| Formula | Symmetry | Method | Result |
|---|---|---|---|
| Ti2RhPdGa2 | P-6m2 | r2SCAN meta-GGA | Bader volume averaged over Ti sites 10.7 Å^3; Bader volume averaged over Rh sites 19.7 Å^3; Bader volume averaged over Pd sites 19.1 Å^3; Bader volume averaged over Ga sites 14.2 Å^3 |
| orthorhombic Zr<sub>3</sub>PdPt<sub>2</sub>ZnIn<sub>2</sub> | Amm2 | r2SCAN meta-GGA | Bader volume averaged over Zr sites 14.3 Å^3; Bader volume averaged over Pd sites 20.5 Å^3; Bader volume averaged over Pt sites 25.4 Å^3; Bader volume averaged over Zn sites 14.8 Å^3; Bader volume averaged over In sites 19.8 Å^3 |
| La5Pd6 | Cmmm | r2SCAN meta-GGA | Bader volume averaged over La sites 23.2 Å^3; Bader volume averaged over Pd sites 26.4 Å^3 |
| trigonal SrCa(SO<sub>4</sub>)<sub>2</sub> | P-3m1 | r2SCAN meta-GGA | Bader volume averaged over Sr sites 17.1 Å^3; Bader volume averaged over Ca sites 12.4 Å^3; Bader volume averaged over S sites 3.4 Å^3; Bader volume averaged over O sites 16.6 Å^3 |
| ScCoRuSi | F-43m | r2SCAN meta-GGA | Bader volume averaged over Sc sites 8.8 Å^3; Bader volume averaged over Co sites 12.9 Å^3; Bader volume averaged over Ru sites 17.5 Å^3; Bader volume averaged over Si sites 13.3 Å^3 |
| tetragonal ScMg<sub>2</sub>Ru | P4mm | r2SCAN meta-GGA | Bader volume averaged over Sc sites 12.5 Å^3; Bader volume averaged over Mg sites 15.4 Å^3; Bader volume averaged over Ru sites 34.4 Å^3 |
| tetragonal La<sub>3</sub>Mo<sub>2</sub>N<sub>6</sub> | I4/mmm | r2SCAN meta-GGA | Bader volume averaged over La sites 18.8 Å^3; Bader volume averaged over Mo sites 11.9 Å^3; Bader volume averaged over N sites 13.3 Å^3 |
| tetragonal AuSn<sub>3</sub>Se<sub>4</sub> | I4/mmm | r²SCAN+rVV10 | Bader volume averaged over Au sites 23.4 Å^3; Bader volume averaged over Sn sites 21.8 Å^3; Bader volume averaged over Se sites 26.9 Å^3 |
| Mg6PdAg3 | P21/m | r2SCAN meta-GGA | Bader volume averaged over Mg sites 6.9 Å^3; Bader volume averaged over Pd sites 39.3 Å^3; Bader volume averaged over Ag sites 33.6 Å^3 |
| Ti5Al2Sn | I4/mmm | r2SCAN meta-GGA | Bader volume averaged over Ti sites 13.8 Å^3; Bader volume averaged over Al sites 19.7 Å^3; Bader volume averaged over Sn sites 27.7 Å^3 |
| hexagonal Zn<sub>2</sub>Co<sub>3</sub>O<sub>8</sub> | P6<sub>3</sub>mc | r²SCAN+U | Bader volume averaged over Zn sites 9.4 Å^3; Bader volume averaged over Co sites 6.7 Å^3; Bader volume averaged over O sites 11.0 Å^3 |
| hexagonal Mg<sub>3</sub>AgAu<sub>5</sub> | P6<sub>3</sub>/mcm | r2SCAN meta-GGA | Bader volume averaged over Mg sites 5.6 Å^3; Bader volume averaged over Ag sites 18.3 Å^3; Bader volume averaged over Au sites 24.5 Å^3 |
| K2SrThTe4 | P2/m | r²SCAN+rVV10 | Bader volume averaged over K sites 22.7 Å^3; Bader volume averaged over Sr sites 20.4 Å^3; Bader volume averaged over Th sites 24.4 Å^3; Bader volume averaged over Te sites 53.9 Å^3 |
| monoclinic USn<sub>4</sub>Se<sub>7</sub> | Cm | r²SCAN+rVV10 | Bader volume averaged over U sites 20.5 Å^3; Bader volume averaged over Sn sites 23.9 Å^3; Bader volume averaged over Se sites 32.5 Å^3 |
| monoclinic SrHfGe<sub>2</sub>O<sub>7</sub> | C2 | r2SCAN meta-GGA | Bader volume averaged over Sr sites 16.8 Å^3; Bader volume averaged over Hf sites 10.2 Å^3; Bader volume averaged over Ge sites 7.9 Å^3; Bader volume averaged over O sites 15.6 Å^3 |
| Rb2Pu2TiS6 | C2/m | r²SCAN+rVV10 | Bader volume averaged over Rb sites 28.2 Å^3; Bader volume averaged over Pu sites 20.2 Å^3; Bader volume averaged over Ti sites 9.4 Å^3; Bader volume averaged over S sites 31.3 Å^3 |
| tetragonal TiRh<sub>4</sub>Ga<sub>3</sub> | P4/mmm | r2SCAN meta-GGA | Bader volume averaged over Ti sites 9.0 Å^3; Bader volume averaged over Rh sites 16.9 Å^3; Bader volume averaged over Ga sites 11.3 Å^3 |
| NbPd5 | R32 | r2SCAN meta-GGA | Bader volume averaged over Nb sites 12.9 Å^3; Bader volume averaged over Pd sites 15.6 Å^3 |
| C6H2O2Br4 | P21/c | r²SCAN+rVV10 | Bader volume averaged over C sites 9.0 Å^3; Bader volume averaged over H sites 1.8 Å^3; Bader volume averaged over O sites 15.7 Å^3; Bader volume averaged over Br sites 33.2 Å^3 |
| monoclinic Li<sub>4</sub>CoMnO<sub>6</sub> | C2 | r²SCAN+U | Bader volume averaged over Li sites 2.8 Å^3; Bader volume averaged over Co sites 6.6 Å^3; Bader volume averaged over Mn sites 6.5 Å^3; Bader volume averaged over O sites 12.2 Å^3 |
| orthorhombic Y<sub>3</sub>Ir<sub>4</sub>Sn<sub>4</sub> | Immm | r2SCAN meta-GGA | Bader volume averaged over Y sites 15.9 Å^3; Bader volume averaged over Ir sites 25.5 Å^3; Bader volume averaged over Sn sites 22.1 Å^3 |
| orthorhombic Ti<sub>2</sub>MnRh<sub>3</sub> | Cmmm | r2SCAN meta-GGA | Bader volume averaged over Ti sites 9.3 Å^3; Bader volume averaged over Mn sites 11.1 Å^3; Bader volume averaged over Rh sites 19.0 Å^3 |
| monoclinic C<sub>3</sub>H<sub>2</sub>K<sub>2</sub>O<sub>5</sub> | P2<sub>1</sub>/c | r²SCAN+rVV10 | Bader volume averaged over K sites 19.1 Å^3; Bader volume averaged over H sites 4.1 Å^3; Bader volume averaged over C sites 5.4 Å^3; Bader volume averaged over O sites 17.1 Å^3 |
| tetragonal Ca<sub>7</sub>Pd<sub>4</sub>Sn<sub>13</sub> | P4/m | r2SCAN meta-GGA | Bader volume averaged over Ca sites 15.3 Å^3; Bader volume averaged over Pd sites 24.1 Å^3; Bader volume averaged over Sn sites 31.4 Å^3 |
| monoclinic SrCaSn | P2<sub>1</sub>/m | r2SCAN meta-GGA | Bader volume averaged over Sr sites 24.1 Å^3; Bader volume averaged over Ca sites 17.3 Å^3; Bader volume averaged over Sn sites 64.3 Å^3 |
| trigonal Ba<sub>2</sub>NiFe<sub>10</sub>Sn<sub>2</sub>O<sub>22</sub> | P-3m1 | r²SCAN+U | Bader volume averaged over Ba sites 23.0 Å^3; Bader volume averaged over Ni sites 8.3 Å^3; Bader volume averaged over Fe sites 8.2 Å^3; Bader volume averaged over Sn sites 9.9 Å^3; Bader volume averaged over O sites 12.8 Å^3 |
| Ta2Sn | I4/mmm | r2SCAN meta-GGA | Bader volume averaged over Ta sites 18.0 Å^3; Bader volume averaged over Sn sites 20.9 Å^3 |
| Sc4Ga2Al5 | P2/m | r2SCAN meta-GGA | Bader volume averaged over Sc sites 12.2 Å^3; Bader volume averaged over Ga sites 23.2 Å^3; Bader volume averaged over Al sites 21.8 Å^3 |
| CaVOS2 | C2/m | r2SCAN meta-GGA | Bader volume averaged over Ca sites 12.1 Å^3; Bader volume averaged over V sites 8.7 Å^3; Bader volume averaged over O sites 13.1 Å^3; Bader volume averaged over S sites 23.5 Å^3 |
| orthorhombic NpSi | Cmcm | r2SCAN meta-GGA | Bader volume averaged over Np sites 23.4 Å^3; Bader volume averaged over Si sites 21.5 Å^3 |
| Sr2RhAuC | P4/mmm | r2SCAN meta-GGA | Bader volume averaged over Sr sites 18.9 Å^3; Bader volume averaged over Rh sites 26.5 Å^3; Bader volume averaged over Au sites 36.2 Å^3; Bader volume averaged over C sites 14.7 Å^3 |
| hexagonal ZrTa<sub>6</sub>Sn<sub>6</sub> | P6/mmm | r2SCAN meta-GGA | Bader volume averaged over Zr sites 17.4 Å^3; Bader volume averaged over Ta sites 17.5 Å^3; Bader volume averaged over Sn sites 24.6 Å^3 |